Formula & Symmetry & Functional & Arithmetic mean of the Voigt and Reuss shear moduli [GPa] & Young's modulus (Voigt–Reuss–Hill average) [GPa] & Maximum phonon frequency at Γ (simulation cell) [cm^-1] & Mixing enthalpy with respect to C2 NbOBr$_2$ and C2 NbOI$_2$ [meV/atom] & Poisson's ratio ν$_H$ in the Hill approximation \\
\hline
Br1 I3 Nb2 O2 & P1, No. 1 & HSE06+D3(BJ) & 25.98 & 62.85 & 516.9 & -0.981 & 0.210 \\